Task: estimate the r2SCAN result for CsRbTlInO₄ (P2/m).
Answer: mean bond length at the Rb site for 6-fold coordination 2.889 angstrom and mean bond length at the Cs site for 6-fold coordination 2.968 angstrom